| Crystal | Method | Remark | Result |
|---|---|---|---|
| melt-quenched amorphous hafnium silicon lutetium aluminum oxide (Hf0.5Si0.23Lu0.16Al0.11O1.865) | r2SCAN+rVV10 | a learned potential made the glass | harmonic heat capacity at 100 K 0.133 J g⁻¹ K⁻¹; harmonic heat capacity at 150 K 0.199 J g⁻¹ K⁻¹; harmonic heat capacity at 200 K 0.252 J g⁻¹ K⁻¹; harmonic heat capacity at 250 K 0.293 J g⁻¹ K⁻¹; harmonic heat capacity at room temperature 0.325 J g⁻¹ K⁻¹; harmonic heat capacity at 400 K 0.368 J g⁻¹ K⁻¹ |
| melt-quenched amorphous C-H-Si-O (28 at.% H, 11 at.% Si and 5 at.% O, balance C, mass density 1.690 g cm⁻³) | r2SCAN+rVV10 | a learned potential made the glass | harmonic heat capacity at 100 K 0.254 J g⁻¹ K⁻¹; harmonic heat capacity at 150 K 0.422 J g⁻¹ K⁻¹; harmonic heat capacity at 200 K 0.588 J g⁻¹ K⁻¹; harmonic heat capacity at 250 K 0.749 J g⁻¹ K⁻¹; harmonic heat capacity at room temperature 0.900 J g⁻¹ K⁻¹; harmonic heat capacity at 400 K 1.16 J g⁻¹ K⁻¹ |
| melt-quenched amorphous SiB1.406N0.719 (mass density 2.459 g cm⁻³) | r2SCAN+rVV10 | a learned potential made the glass; the alloy has partly unmixed | harmonic heat capacity at 100 K 0.229 J g⁻¹ K⁻¹; harmonic heat capacity at 150 K 0.412 J g⁻¹ K⁻¹; harmonic heat capacity at 200 K 0.579 J g⁻¹ K⁻¹; harmonic heat capacity at 250 K 0.722 J g⁻¹ K⁻¹; harmonic heat capacity at room temperature 0.841 J g⁻¹ K⁻¹; harmonic heat capacity at 400 K 1.02 J g⁻¹ K⁻¹ |
| melt-quenched amorphous Te-Ge-Si (18 at.% Ge and 12 at.% Si, balance Te) | r2SCAN+rVV10 | a learned potential made the glass | harmonic heat capacity at 100 K 0.176 J g⁻¹ K⁻¹; harmonic heat capacity at 150 K 0.201 J g⁻¹ K⁻¹; harmonic heat capacity at 200 K 0.214 J g⁻¹ K⁻¹; harmonic heat capacity at 250 K 0.221 J g⁻¹ K⁻¹; harmonic heat capacity at room temperature 0.225 J g⁻¹ K⁻¹; harmonic heat capacity at 400 K 0.229 J g⁻¹ K⁻¹ |
| amorphous Fe68Co22B10 | r2SCAN meta-GGA | a learned potential made the glass; some cells are partly ordered | harmonic heat capacity at 500 K 0.459 J g⁻¹ K⁻¹; harmonic heat capacity at 600 K 0.465 J g⁻¹ K⁻¹ |
| amorphous Sn58In31Ge11 oxide | r2SCAN+rVV10 | a learned potential made the glass | harmonic heat capacity at 500 K 0.446 J g⁻¹ K⁻¹; harmonic heat capacity at 600 K 0.461 J g⁻¹ K⁻¹ |
| melt-quenched amorphous aluminum zirconium titanium oxide (Al0.56Zr0.39Ti0.05O1.72) | r2SCAN+rVV10 | a learned potential made the glass | harmonic heat capacity at 100 K 0.194 J g⁻¹ K⁻¹; harmonic heat capacity at 150 K 0.323 J g⁻¹ K⁻¹; harmonic heat capacity at 200 K 0.433 J g⁻¹ K⁻¹; harmonic heat capacity at 250 K 0.520 J g⁻¹ K⁻¹; harmonic heat capacity at room temperature 0.586 J g⁻¹ K⁻¹; harmonic heat capacity at 400 K 0.673 J g⁻¹ K⁻¹ |
| amorphous Co72P17Nb6C5 | r2SCAN meta-GGA | a learned potential made the glass | harmonic heat capacity at 500 K 0.442 J g⁻¹ K⁻¹; harmonic heat capacity at 600 K 0.448 J g⁻¹ K⁻¹ |
| melt-quenched amorphous zinc germanium indium oxide (Zn0.5Ge0.3In0.2O1.4) | r2SCAN+rVV10 | a learned potential made the glass | harmonic heat capacity at 500 K 0.536 J g⁻¹ K⁻¹; harmonic heat capacity at 600 K 0.554 J g⁻¹ K⁻¹ |
| melt-quenched amorphous Si20Sr11.8Zr7.4O49.3N11.6 | r2SCAN+rVV10 | a learned potential made the glass | harmonic heat capacity at 100 K 0.220 J g⁻¹ K⁻¹; harmonic heat capacity at 150 K 0.325 J g⁻¹ K⁻¹; harmonic heat capacity at 200 K 0.408 J g⁻¹ K⁻¹; harmonic heat capacity at 250 K 0.474 J g⁻¹ K⁻¹; harmonic heat capacity at room temperature 0.527 J g⁻¹ K⁻¹; harmonic heat capacity at 400 K 0.602 J g⁻¹ K⁻¹ |
| amorphous Al79Ti14La7 oxide | r2SCAN+rVV10 | a learned potential made the glass | harmonic heat capacity at 500 K 0.863 J g⁻¹ K⁻¹; harmonic heat capacity at 600 K 0.906 J g⁻¹ K⁻¹ |
| a-Fe-Co-B (34 at.% Co and 27 at.% B, balance Fe) | r2SCAN meta-GGA | a learned potential made the glass | harmonic heat capacity at 500 K 0.522 J g⁻¹ K⁻¹; harmonic heat capacity at 600 K 0.533 J g⁻¹ K⁻¹ |
| amorphous Fe68B27Ga5 | r2SCAN meta-GGA | a learned potential made the glass | harmonic heat capacity at 500 K 0.522 J g⁻¹ K⁻¹; harmonic heat capacity at 600 K 0.534 J g⁻¹ K⁻¹ |
| amorphous Zn46In26Zr15Ga13 oxide | r2SCAN+rVV10 | a learned potential made the glass | harmonic heat capacity at 500 K 0.510 J g⁻¹ K⁻¹; harmonic heat capacity at 600 K 0.525 J g⁻¹ K⁻¹ |
| melt-quenched amorphous titanium tantalum zirconium oxide (Ti0.5Ta0.3Zr0.2O2.15) | r2SCAN+rVV10 | a learned potential made the glass | harmonic heat capacity at 100 K 0.170 J g⁻¹ K⁻¹; harmonic heat capacity at 150 K 0.265 J g⁻¹ K⁻¹; harmonic heat capacity at 200 K 0.340 J g⁻¹ K⁻¹; harmonic heat capacity at 250 K 0.397 J g⁻¹ K⁻¹; harmonic heat capacity at room temperature 0.440 J g⁻¹ K⁻¹; harmonic heat capacity at 400 K 0.495 J g⁻¹ K⁻¹ |
| amorphous Zn28Ga27In23Sn22 oxide | r2SCAN+rVV10 | a learned potential made the glass | harmonic heat capacity at 100 K 0.187 J g⁻¹ K⁻¹; harmonic heat capacity at 150 K 0.272 J g⁻¹ K⁻¹; harmonic heat capacity at 200 K 0.337 J g⁻¹ K⁻¹; harmonic heat capacity at 250 K 0.385 J g⁻¹ K⁻¹; harmonic heat capacity at room temperature 0.420 J g⁻¹ K⁻¹; harmonic heat capacity at 400 K 0.465 J g⁻¹ K⁻¹ |
| a-W-Ni-P-B (25 at.% Ni, 25 at.% P and 10 at.% B, balance W) | r2SCAN meta-GGA | a learned potential made the glass | harmonic heat capacity at 100 K 0.131 J g⁻¹ K⁻¹; harmonic heat capacity at 150 K 0.174 J g⁻¹ K⁻¹; harmonic heat capacity at 200 K 0.199 J g⁻¹ K⁻¹; harmonic heat capacity at 250 K 0.215 J g⁻¹ K⁻¹; harmonic heat capacity at room temperature 0.226 J g⁻¹ K⁻¹; harmonic heat capacity at 400 K 0.238 J g⁻¹ K⁻¹ |
| amorphous Mo59Ta41 | r2SCAN meta-GGA | a learned potential made the glass | harmonic heat capacity at 500 K 0.187 J g⁻¹ K⁻¹; harmonic heat capacity at 600 K 0.188 J g⁻¹ K⁻¹ |
| amorphous Si81H7N7C5 at 2.258 g/cm³ | r2SCAN+rVV10 | a learned potential made the glass | harmonic heat capacity at 100 K 0.285 J g⁻¹ K⁻¹; harmonic heat capacity at 150 K 0.457 J g⁻¹ K⁻¹; harmonic heat capacity at 200 K 0.589 J g⁻¹ K⁻¹; harmonic heat capacity at 250 K 0.684 J g⁻¹ K⁻¹; harmonic heat capacity at room temperature 0.753 J g⁻¹ K⁻¹; harmonic heat capacity at 400 K 0.840 J g⁻¹ K⁻¹ |
| amorphous Ge18Se50Te32 | r2SCAN+rVV10 | a learned potential made the glass | harmonic heat capacity at 100 K 0.196 J g⁻¹ K⁻¹; harmonic heat capacity at 150 K 0.227 J g⁻¹ K⁻¹; harmonic heat capacity at 200 K 0.243 J g⁻¹ K⁻¹; harmonic heat capacity at 250 K 0.251 J g⁻¹ K⁻¹; harmonic heat capacity at room temperature 0.255 J g⁻¹ K⁻¹; harmonic heat capacity at 400 K 0.260 J g⁻¹ K⁻¹ |
| melt-quenched amorphous (Al0.56B0.22Y0.22)2O3 | r2SCAN+rVV10 | a learned potential made the glass | harmonic heat capacity at 500 K 0.837 J g⁻¹ K⁻¹; harmonic heat capacity at 600 K 0.883 J g⁻¹ K⁻¹ |
| melt-quenched amorphous zirconium lanthanum aluminum niobium oxide (Zr0.37La0.31Al0.25Nb0.07O1.755) | r2SCAN+rVV10 | a learned potential made the glass | harmonic heat capacity at 100 K 0.180 J g⁻¹ K⁻¹; harmonic heat capacity at 150 K 0.274 J g⁻¹ K⁻¹; harmonic heat capacity at 200 K 0.346 J g⁻¹ K⁻¹; harmonic heat capacity at 250 K 0.400 J g⁻¹ K⁻¹; harmonic heat capacity at room temperature 0.440 J g⁻¹ K⁻¹; harmonic heat capacity at 400 K 0.490 J g⁻¹ K⁻¹ |
| melt-quenched amorphous titanium tantalum niobium oxide (Ti0.61Ta0.33Nb0.06O2.195) | r2SCAN+rVV10 | a learned potential made the glass | harmonic heat capacity at 100 K 0.175 J g⁻¹ K⁻¹; harmonic heat capacity at 150 K 0.272 J g⁻¹ K⁻¹; harmonic heat capacity at 200 K 0.348 J g⁻¹ K⁻¹; harmonic heat capacity at 250 K 0.407 J g⁻¹ K⁻¹; harmonic heat capacity at room temperature 0.450 J g⁻¹ K⁻¹; harmonic heat capacity at 400 K 0.507 J g⁻¹ K⁻¹ |
| amorphous Hf51Zr29Y12Ti8 oxide | r2SCAN+rVV10 | a learned potential made the glass | harmonic heat capacity at 100 K 0.138 J g⁻¹ K⁻¹; harmonic heat capacity at 150 K 0.212 J g⁻¹ K⁻¹; harmonic heat capacity at 200 K 0.269 J g⁻¹ K⁻¹; harmonic heat capacity at 250 K 0.311 J g⁻¹ K⁻¹; harmonic heat capacity at room temperature 0.342 J g⁻¹ K⁻¹; harmonic heat capacity at 400 K 0.381 J g⁻¹ K⁻¹ |
| melt-quenched amorphous titanium hafnium yttrium oxide (Ti0.66Hf0.19Y0.15O1.925) | r2SCAN+rVV10 | a learned potential made the glass | harmonic heat capacity at 100 K 0.185 J g⁻¹ K⁻¹; harmonic heat capacity at 150 K 0.293 J g⁻¹ K⁻¹; harmonic heat capacity at 200 K 0.379 J g⁻¹ K⁻¹; harmonic heat capacity at 250 K 0.444 J g⁻¹ K⁻¹; harmonic heat capacity at room temperature 0.492 J g⁻¹ K⁻¹; harmonic heat capacity at 400 K 0.553 J g⁻¹ K⁻¹ |
| melt-quenched amorphous Si:H (24 at.% H, mass density 2.129 g cm⁻³) | r2SCAN+rVV10 | a learned potential made the glass | harmonic heat capacity at 500 K 0.960 J g⁻¹ K⁻¹; harmonic heat capacity at 600 K 0.998 J g⁻¹ K⁻¹ |
| a-Fe-Zr-B (20 at.% Zr and 13 at.% B, balance Fe) | r2SCAN meta-GGA | a learned potential made the glass | harmonic heat capacity at 100 K 0.230 J g⁻¹ K⁻¹; harmonic heat capacity at 150 K 0.305 J g⁻¹ K⁻¹; harmonic heat capacity at 200 K 0.347 J g⁻¹ K⁻¹; harmonic heat capacity at 250 K 0.372 J g⁻¹ K⁻¹; harmonic heat capacity at room temperature 0.388 J g⁻¹ K⁻¹; harmonic heat capacity at 400 K 0.406 J g⁻¹ K⁻¹ |
| melt-quenched amorphous hafnium aluminum oxide (Hf0.75Al0.25O1.875) | r2SCAN+rVV10 | a learned potential made the glass | harmonic heat capacity at 500 K 0.370 J g⁻¹ K⁻¹; harmonic heat capacity at 600 K 0.384 J g⁻¹ K⁻¹ |
| melt-quenched amorphous lanthanum hafnium silicon oxide (La0.69Hf0.18Si0.13O1.655) | r2SCAN+rVV10 | a learned potential made the glass | harmonic heat capacity at 100 K 0.164 J g⁻¹ K⁻¹; harmonic heat capacity at 150 K 0.231 J g⁻¹ K⁻¹; harmonic heat capacity at 200 K 0.279 J g⁻¹ K⁻¹; harmonic heat capacity at 250 K 0.312 J g⁻¹ K⁻¹; harmonic heat capacity at room temperature 0.335 J g⁻¹ K⁻¹; harmonic heat capacity at 400 K 0.365 J g⁻¹ K⁻¹ |
| amorphous Si51B27Na22 oxide | r2SCAN+rVV10 | a learned potential made the glass | harmonic heat capacity at 500 K 1.05 J g⁻¹ K⁻¹; harmonic heat capacity at 600 K 1.12 J g⁻¹ K⁻¹ |
| amorphous Ta52Ti21Nb7Te20 oxide | r2SCAN+rVV10 | a learned potential made the glass | harmonic heat capacity at 100 K 0.152 J g⁻¹ K⁻¹; harmonic heat capacity at 150 K 0.224 J g⁻¹ K⁻¹; harmonic heat capacity at 200 K 0.279 J g⁻¹ K⁻¹; harmonic heat capacity at 250 K 0.322 J g⁻¹ K⁻¹; harmonic heat capacity at room temperature 0.353 J g⁻¹ K⁻¹; harmonic heat capacity at 400 K 0.395 J g⁻¹ K⁻¹ |
| amorphous Si46N40H14 at 2.864 g/cm³ | r2SCAN+rVV10 | a learned potential made the glass | harmonic heat capacity at 100 K 0.186 J g⁻¹ K⁻¹; harmonic heat capacity at 150 K 0.346 J g⁻¹ K⁻¹; harmonic heat capacity at 200 K 0.494 J g⁻¹ K⁻¹; harmonic heat capacity at 250 K 0.623 J g⁻¹ K⁻¹; harmonic heat capacity at room temperature 0.732 J g⁻¹ K⁻¹; harmonic heat capacity at 400 K 0.895 J g⁻¹ K⁻¹ |